Simulation summary

We ran PBEsol on trigonal BaHfSb2O8 (P-3m1) and found that its unit cell volume (Z = 1) is 212.2 Å³. When stannite Cu2ZnGeS4 (I-42m) is calculated with r2SCAN, the conventional cell volume is 296.1 Å³, the number of atoms in the cell is 16 and the volume per atom is 18.51 Å³. When orthorhombic SrCa2In2N4 (Cmmm) is calculated with r2SCAN, the cell volume V (18 atoms) is 310.7 Å³. We ran PBEsol on Nb2CN (R-3m) and found that its volume of the conventional unit cell (hexagonal axes, 12 atoms) is 129.9 Å³. When orthorhombic barium thorate (Pnma) is calculated with r²SCAN+rVV10, the volume of the unit cell is 361.8 Å³, the number of formula units Z is 4 and the volume per atom is 18.09 Å³. We ran r²SCAN+rVV10 on beta-gallium oxyhydroxide (Pmn21) and found that its volume of the conventional unit cell is 62.40 Å³, its number of formula units Z is 2 and its volume per atom is 7.800 Å³. We ran LDA on cubic PbGe (F-43m) and found that its cell volume V is 250.4 Å³ and its number of atoms in the cell is 8. We ran LDA on orthorhombic yttrium fluoroselenide (Pnma) and found that its unit cell volume is 247.6 Å³, its number of formula units Z is 4 and its volume per atom is 20.64 Å³. When Ga2Se2S (I41md) is calculated with PBEsol, the volume of the unit cell is 547.1 Å³ and the number of atoms in the cell is 20. When tetragonal YLaRu2Sn2 (P4mm) is calculated with MACE-MPA-0 (machine-learned potential), the cell volume V (6 atoms) is 147.1 Å³ and the volume per atom is 24.52 Å³. We ran BEEF-vdW on orthorhombic dicalcium germanide and found that its cell volume V is 342.4 Å³, its number of atoms in the cell is 12 and its volume per atom is 28.53 Å³. When tetragonal SrCoHgGa2 (P4/mmm) is calculated with PBEsol, the unit cell volume (Z = 1) is 104.7 Å³. When triclinic RuV2O5 (P1) is calculated with r²SCAN+U, the cell volume is 165.3 Å³, the number of atoms in the cell is 16 and the volume per atom is 10.33 Å³. When BeScAlSnO6 (Pna21) is calculated with r2SCAN, the unit cell volume is 408.8 Å³ and the number of atoms in the cell is 40. We ran LDA on tetragonal Sc2Ag2Cu2MgIn (P-4m2) and found that its unit cell volume is 133.5 Å³ and its number of formula units Z is 1. We ran rigid-ion Morse (force field) on ZrTi3O8 (P2/m) and found that its unit cell volume is 132.6 Å³ and its number of atoms in the cell is 12. When orthorhombic Mn2SnSe4 (Cmmm) is calculated with r²SCAN+rVV10, the unit-cell volume (14 atoms) is 316.6 Å³. We ran PET-OMAD-S (machine-learned potential) on NaCuCl2 (R-3m) and found that its unit-cell volume (hexagonal axes, 12 atoms) is 220.1 Å³. We ran HSE06 on orthorhombic Al3Ni2 (Cmmm) and found that its unit cell volume is 135.4 Å³ and its number of atoms in the cell is 10. When tetragonal zirconium diantimonide (I4/mcm) is calculated with MS-B86bl, the cell volume V is 287.6 Å³, the number of formula units Z is 4 and the volume per atom is 23.97 Å³. We ran PBE+U on trigonal Cu6Ti2CrF18 (P-3m1) and found that its volume of the unit cell is 356.7 Å³ and its number of atoms in the cell is 27. When hexagonal WSiC2 (P63mc) is calculated with PBE, the volume of the conventional unit cell is 94.21 Å³, the number of formula units Z is 2 and the volume per atom is 11.78 Å³. When Ti3CuAg2S8 (R-3m) is calculated with PBEsol, the volume of the conventional unit cell (hexagonal axes) is 783.3 Å³, the number of formula units Z is 3 and the volume per atom is 18.65 Å³. We ran PW91 on Ag (Fm-3m) and found that its unit cell volume is 71.67 Å³, its number of atoms in the cell is 4 and its volume per atom is 17.92 Å³. When orthorhombic Fe3InSn2 (Cmmm) is calculated with PET-OMat-S (machine-learned potential) (remark: not the ground state), the unit-cell volume (Z = 2) is 216.6 Å³. We ran EAM (force field) on tetragonal FePt2Ni (P4/mmm) and found that its unit cell volume is 50.82 Å³ and its number of formula units Z is 1. We ran PBE on Na2PdO6 (R-3) and found that its unit-cell volume (hexagonal axes) is 323.0 Å³ and its number of formula units Z is 3. When cubic Ba2SnPbO6 (Fm-3m) is calculated with SevenNet-l3i5 (machine-learned potential), the cell volume (Z = 4) is 625.4 Å³. When SrLa2Se2F4 (I4/mmm) is calculated with vdW-DF2, the unit cell volume is 370.4 Å³ and the number of formula units Z is 2. When monoclinic Cu3SnP7 (P21/m) is calculated with r2SCAN, the cell volume is 388.3 Å³ and the number of atoms in the cell is 22. When cubic LiNiAl2 (Fm-3m) is calculated with PET-OMat-S (machine-learned potential), the volume of the unit cell is 202.7 Å³ and the number of formula units Z is 4. When tetragonal La3Zn2 (I4/mmm) is calculated with CHGNet 0.3.0 (machine-learned potential), the cell volume V (Z = 2) is 288.7 Å³.